DFT results

- RbFeP$_3$O$_9$ (P1): r²SCAN+U shifted to the HSE06 gap refractive index at long wavelengths 1.54, electronic permittivity 2.36, refractive index at 589 nm 1.55, birefringence at long wavelengths 0.017, birefringence at 589 nm 0.018, Abbe number 66
- Ca4BiAsBr2 (No. 10): r²SCAN shifted to the HSE06 gap+SOC refractive index at long wavelengths 2.54, electronic permittivity 6.45, refractive index at 589 nm 2.87, birefringence at long wavelengths 0.102, birefringence at 589 nm 0.287, onset of direct absorption at 1 per μm 1.19 eV
- Sr$_3$PbH$_2$ (Cmcm): r²SCAN+rVV10 shifted to the HSE06 gap refractive index at long wavelengths 3.50, electronic permittivity 12.2, refractive index at 589 nm 2.58, birefringence at long wavelengths 0.317, birefringence at 589 nm 0.934, onset of direct absorption at 1 per μm 0.87 eV
- Pb2MnSnBr8 (P2/m): r²SCAN+U+rVV10 shifted to the HSE06 gap refractive index at long wavelengths 2.21, electronic permittivity 4.90, refractive index at 589 nm 2.35, birefringence at long wavelengths 0.050, birefringence at 589 nm 0.068, Abbe number 12
- Tl3(CO3)F (P63/m): r²SCAN shifted to the HSE06 gap refractive index at long wavelengths 2.06, electronic permittivity 4.23, refractive index at 589 nm 2.13, birefringence at long wavelengths 0.148, birefringence at 589 nm 0.168, Abbe number 19
- thallium cadmium chloride (Pnma): r²SCAN+rVV10 shifted to the HSE06 gap refractive index at long wavelengths 2.01, electronic permittivity 4.02, refractive index at 589 nm 2.06, birefringence at long wavelengths 0.012, birefringence at 589 nm 0.014, Abbe number 25
- KGd(SO$_4$)$_2$·H$_2$O (P2$_1$/c): r²SCAN shifted to the HSE06 gap refractive index at long wavelengths 1.56, electronic permittivity 2.43, refractive index at 589 nm 1.57, birefringence at long wavelengths 0.019, birefringence at 589 nm 0.020, Abbe number 96; vs lab value: refractive index = 1.576 (single crystal, at 591 nm, middle principal value, 298 K)
- ordered Ba$_{0.5}$Sr$_{0.5}$S (P4/mmm): r²SCAN+rVV10 shifted to the HSE06 gap refractive index at long wavelengths 2.09, electronic permittivity 4.36, refractive index at 589 nm 2.18, birefringence at long wavelengths 0.000, birefringence at 589 nm 0.001, Abbe number 16
- KCaI3 (Cmcm): r²SCAN shifted to the HSE06 gap+SOC refractive index at long wavelengths 1.88, electronic permittivity 3.53, refractive index at 589 nm 1.93, birefringence at long wavelengths 0.009, birefringence at 589 nm 0.010, Abbe number 25
- CsNaHgTe$_2$ (I$\bar{4}$m2): r²SCAN+rVV10 shifted to the HSE06 gap refractive index at long wavelengths 2.68, electronic permittivity 7.20, refractive index at 589 nm 3.20, birefringence at long wavelengths 0.100, birefringence at 589 nm 0.215, onset of direct absorption at 1 per μm 1.20 eV
- NaMgSb (P4/nmm): r²SCAN+rVV10 shifted to the HSE06 gap refractive index at long wavelengths 2.88, electronic permittivity 8.30, refractive index at 589 nm 3.43, birefringence at long wavelengths 0.066, birefringence at 589 nm 0.165, onset of direct absorption at 1 per μm 2.05 eV
- Nd$_3$GaO$_6$ (Cmc2$_1$): r²SCAN shifted to the HSE06 gap refractive index at long wavelengths 1.95, electronic permittivity 3.79, refractive index at 589 nm 1.98, birefringence at long wavelengths 0.023, birefringence at 589 nm 0.025, Abbe number 42